Simulation summary

r²SCAN+U gives Li$_2$FeF$_4$ in No. 5 a magnetic moment of 0.00 μB/formula unit.
LDA (VWN) gives CeIrSi$_3$ in No. 107 (remark: doubtful) a net magnetisation of 0.17 μB per formula unit.
LDA predicts that Mo$_2$InGaO$_8$ in No. 44 (remark: another spin order may be lower) has a net moment of 1.20 μB/formula unit.
r2SCAN gives Hf$_2$MnGa$_3$ in No. 194 a net magnetic moment of 0.00 μB per formula unit.
r²SCAN+rVV10 gives K$_3$BN$_2$ in No. 166 a total spin moment of 0.00 μB per formula unit.
optB88-vdW predicts that Ir2NiAu2 in R-3m has a net magnetisation of 0.13 μB per formula unit.
r2SCAN gives Cr$_2$MnZnF$_8$ in No. 12 (remark: not the ground state) a total magnetic moment per formula unit of 13.00 μB.
r2SCAN predicts that Hf$_2$Mn$_3$Ni in No. 166 has a net magnetic moment of 7.73 μB/formula unit.
PBEsol gives CoCu in No. 166 (remark: other calculations of this phase find no net moment) a net moment per formula unit of 1.52 μB.
r²SCAN+rVV10 predicts that Sr(OH)Br in P213 has a magnetic moment per formula unit of 0.00 μB.
PBEsol gives AgCrHfS$_4$ in No. 10 (remark: other calculations of this phase find no net moment) a magnetic moment per formula unit of 3.00 μB.
r2SCAN gives LiGaH$_4$ in No. 63 a net moment per formula unit of 0.00 μB.